{"formula": "Mg7Se2Te5", "sg": "R3m", "xc": "HSE06", "cell volume (hexagonal axes, 42 atoms) [Å³]": 1324}
{"formula": "PdSBr", "sg": "C2/m", "xc": "optB86b-vdW", "volume of the unit cell [Å³]": 273.7, "number of atoms in the cell": 12}
{"formula": "Ta2ZrC", "sg": "P6_3/mmc", "xc": "HSE12s+SOC", "unit cell volume [Å³]": 129.0, "number of formula units Z": 2, "volume per atom [Å³]": 16.13}
{"formula": "LiZn2", "sg": "P63/mmc", "xc": "PBE", "volume of the conventional unit cell (12 atoms) [Å³]": 192.2, "volume per atom [Å³]": 16.02}
{"formula": "PbFeF4", "sg": "I4/mcm", "xc": "PBE+U", "unit cell volume [Å³]": 382.1, "number of formula units Z": 4, "volume per atom [Å³]": 15.92}
{"formula": "ZrSiS", "sg": "P4/nmm", "xc": "r2SCAN", "unit cell volume (Z = 2) [Å³]": 102.6, "volume per atom [Å³]": 17.10}
{"formula": "HgCdGeTe4", "sg": "C2", "xc": "PBEsol", "volume of the unit cell [Å³]": 471.1, "number of formula units Z": 2, "volume per atom [Å³]": 33.65}
{"formula": "Al2Zn3Te6", "sg": "C2", "xc": "r2SCAN+rVV10", "unit cell volume (22 atoms) [Å³]": 649.7}
{"formula": "cubic TaPb2ScO6", "sg": "Fm-3m", "xc": "PBEsol", "unit cell volume (40 atoms) [Å³]": 530.1}
{"formula": "BiB3O6", "sg": "P3c1", "xc": "r2SCAN", "unit cell volume (20 atoms) [Å³]": 339.0}
{"formula": "zinc-blende GaSb", "sg": "F-43m", "xc": "PBE", "cell volume [Å³]": 239.9, "number of atoms in the cell": 8}
{"formula": "ZnAu2Ag2", "sg": "Cmc2_1", "xc": "r2SCAN", "cell volume [Å³]": 344.4, "number of atoms in the cell": 20}
{"formula": "Al2InNP2", "sg": "I-4m2", "xc": "r2SCAN", "unit cell volume [Å³]": 213.9, "number of atoms in the cell": 12}
{"formula": "AlCuAu", "sg": "Ama2", "xc": "r2SCAN", "unit cell volume [Å³]": 172.2, "number of atoms in the cell": 12}
{"formula": "MnBaO2", "sg": "P4_12_12", "xc": "r2SCAN", "unit cell volume [Å³]": 268.5, "number of formula units Z": 4, "volume per atom [Å³]": 16.78}
{"formula": "Rb5Li8Mg6H8F17", "sg": "Amm2", "xc": "r2SCAN+rVV10", "unit cell volume [Å³]": 985.6, "number of atoms in the cell": 88, "volume per atom [Å³]": 11.20}
{"formula": "Li3PS4", "sg": "I-42m", "xc": "PBE+D3(BJ)", "unit cell volume (Z = 2) [Å³]": 296.9}
{"formula": "AcB12H12", "sg": "P31c", "xc": "r2SCAN", "cell volume V [Å³]": 499.0, "number of formula units Z": 2}
{"formula": "ScCl3", "sg": "Immm", "xc": "r2SCAN", "unit cell volume (Z = 2) [Å³]": 209.0, "volume per atom [Å³]": 26.12}
{"formula": "Mn4OsIrPd4", "sg": "Amm2", "xc": "r2SCAN", "unit-cell volume (Z = 2) [Å³]": 285.8}
{"formula": "VMn2Sn", "sg": "Fm-3m", "xc": "PBEsol", "volume of the unit cell [Å³]": 209.6, "number of formula units Z": 4}
{"formula": "MoWZrN2", "sg": "Cc", "xc": "r2SCAN", "conventional cell volume (20 atoms) [Å³]": 244.6}
{"formula": "NiSi2", "sg": "Fm-3m", "xc": "SCAN", "cell volume [Å³]": 155.9, "number of atoms in the cell": 12, "volume per atom [Å³]": 12.99}
{"formula": "CSnO4", "sg": "C2", "xc": "PBEsol", "conventional cell volume (24 atoms) [Å³]": 258.0}
{"formula": "NaCl-type InAs", "xc": "PBEsol", "unit cell volume (Z = 4) [Å³]": 180.8}
{"formula": "Ga2S3", "sg": "Iba2", "xc": "r2SCAN", "conventional cell volume (40 atoms) [Å³]": 906.8, "volume per atom [Å³]": 22.67}
{"formula": "B-Ta2O5", "xc": "PET-OMat-S+D3(BJ) (machine-learned potential)", "cell volume [Å³]": 338.7, "number of formula units Z": 4}
{"formula": "KRb2As", "sg": "Cmcm", "xc": "MACE-MPA-0 (machine-learned potential)", "unit-cell volume (16 atoms) [Å³]": 662.7, "volume per atom [Å³]": 41.42}
{"formula": "Pb5Se4Te", "sg": "R-3m", "xc": "PBEsol", "conventional cell volume (hexagonal axes) [Å³]": 880.2, "number of formula units Z": 3}
{"formula": "In2TlKC2", "sg": "P-6m2", "xc": "PBEsol", "cell volume V (Z = 1) [Å³]": 127.1}
{"formula": "SnAl4Ca5", "sg": "P4/mmm", "xc": "MACE-MPA-0 (machine-learned potential)", "conventional cell volume (Z = 1) [Å³]": 259.0}
{"formula": "GaRh2LaGe", "sg": "I4mm", "xc": "PBEsol", "unit cell volume (10 atoms) [Å³]": 182.8}